DFT results

Compound & Symmetry & System & Functional & Remark & Result \\
\hline
hexagonal La$_{3}$ZnRhS$_{7}$ & #173 & - & r2SCAN meta-GGA & - & formation energy per atom -1.82 eV atom⁻¹ \\
tetragonal ordered PtCd$_{0.5}$Zn$_{0.5}$ & #123 & free holes & r2SCAN with spin–orbit coupling & The undoped crystal's own electrons and holes change the coefficient by 10 μV/K or more up to 10²¹ per cm³ at 300 K, up to 10²¹ at 600 K and up to 10²¹ at 900 K, and the second set's often at heavier doping and lower temperature too. Those values hang on the overlap, and on giving electrons and holes the same relaxation time & absolute Seebeck coefficient S(T = 900 K) at doping level N = 1e+18 cm⁻³ 0 μV K⁻¹; absolute Seebeck coefficient S(T = 900 K) at doping level N = 1e+19 cm⁻³ 0 μV K⁻¹; absolute Seebeck coefficient S(T = 900 K) at doping level N = 1e+20 cm⁻³ 0 μV K⁻¹; absolute Seebeck coefficient S(T = 900 K) at doping level N = 1e+21 cm⁻³ 0 μV K⁻¹ \\
orthorhombic SnTaS$_{3}$ & #62 & - & r2SCAN+rVV10 & - & plasma frequency ω$_{p}$ 2.28 eV; square root of the mean-square Fermi velocity 3.36 ×10⁵ m/s; product of electrical resistivity ρ and carrier mean free path λ 35.3 ×10⁻¹⁶ Ω m²; minimum plasma energy ħω_p 0.91 eV; maximum Drude plasma frequency 3.64 eV; ρλ product along the best axis 14.6 ×10⁻¹⁶ Ω m² \\
monoclinic Ba$_{2}$GeSb$_{2}$ & #12 & - & r2SCAN+rVV10 & - & mean Ba Bader volume 29.5 Å^3; mean Ge Bader volume 27.1 Å^3; mean Sb Bader volume 44.2 Å^3 \\
BaMg5Sb4 & P-3m1 & holes & r2SCAN with spin–orbit coupling & The undoped crystal's own electrons and holes change the coefficient by 10 μV/K or more up to 10¹⁸ per cm³ at 600 K and up to 10¹⁹ at 900 K, and the second set's often at heavier doping and lower temperature too. Those values, of which some even have their sign reversed, hang on the gap, and on giving electrons and holes the same relaxation time. r2SCAN usually makes a gap too narrow. HSE06 gives these bands a gap of 0.65 eV & absolute Seebeck coefficient S(T = 900 K) at doping level N = 1e+19 cm⁻³ 313 μV K⁻¹; absolute Seebeck coefficient S(T = 900 K) at doping level N = 1e+20 cm⁻³ 190 μV K⁻¹; absolute Seebeck coefficient S(T = 900 K) at doping level N = 1e+21 cm⁻³ 74 μV K⁻¹ \\
cubic CrCoIrAl & #216 & - & r2SCAN meta-GGA & - & nearest-neighbour Co–Al distance 2.54 Å; nearest-neighbour Cr–Co distance 2.54 Å; nearest-neighbour Cr–Ir distance 2.54 Å \\
tetragonal Ti$_{4}$IrAg & #123 & - & MACE-MPA-0 (machine-learned potential) & - & G$_{H}$ 59.88 GPa; isotropic Young's modulus in the Voigt–Reuss–Hill (VRH) scheme 158.0 GPa; C$_{11}$ 240.0 GPa; C$_{12}$ 110.0 GPa; C$_{13}$ 122.5 GPa; C$_{33}$ 154.8 GPa \\
MgHfRh4Zn2 & P4/mmm, #123 & - & optB88-vdW & doubtful: it includes the strain energy of another functional's geometry & formation energy per atom -0.62 eV atom⁻¹ \\